{"compound": "Ba₂YAmO₆", "space_group": "Fm3̄m", "method": "r2SCAN meta-GGA", "net magnetic moment [μB per formula unit]": 0.00}
{"compound": "V₄I₃Br₅", "space_group": "Cm", "method": "BEEF-vdW", "remark": "not the ground state", "net magnetic moment [μB per formula unit]": 12.0}